Compound	Symmetry	Method	Result
YMgRu3Zn	R3m	r2SCAN	unit cell volume (hexagonal axes) 303.8 Å³; number of atoms in the cell 18
InSbSe3	Cmc2_1	LDA	unit cell volume (Z = 4) 510.7 Å³; volume per atom 25.54 Å³
PbMgSe2	R-3m	rev-vdW-DF2	unit-cell volume (hexagonal axes, 12 atoms) 299.5 Å³; volume per atom 24.96 Å³
Fe2Ge3	P-4c2	MS2	unit cell volume (Z = 4) 266.6 Å³
Sr3Mg7Ag4	C2/m	r2SCAN	cell volume 717.4 Å³; number of atoms in the cell 28; volume per atom 25.62 Å³
Au7GeTcSb7F48	P1	r2SCAN+rVV10	unit cell volume (Z = 1) 935.0 Å³
CsLiUTe3	Cmcm	r2SCAN+rVV10	conventional cell volume 864.7 Å³; number of formula units Z 4
Ba2PI	R-3m	HSE06	volume of the unit cell (hexagonal axes) 488.6 Å³; number of formula units Z 3
Cs3K2LiSb2	R-3m	r2SCAN	volume of the unit cell (hexagonal axes) 1008 Å³; number of formula units Z 3
Ti2VSn	Cmcm	r2SCAN	conventional cell volume (Z = 4) 271.1 Å³
Ta3VO10	Amm2	r2SCAN	volume of the unit cell (Z = 2) 457.7 Å³
Sn8P7S	Fm-3m	r2SCAN	conventional cell volume 1393 Å³; number of formula units Z 4; volume per atom 21.76 Å³